Simulation summary

PBEsol gives GeLa₄Se₃ (I4/mmm) a cell volume V of 445.9 Å³, a number of formula units Z of 2 and a volume per atom of 27.87 Å³.